Calculated properties

* hexagonal Ta2V3C2N3 [P-6m2]: HSE06 calculated band-gap energy 0.00 eV
* tetragonal SrRuNiSi2 [I-4m2]: MS2 calculated band-gap energy 0.00 eV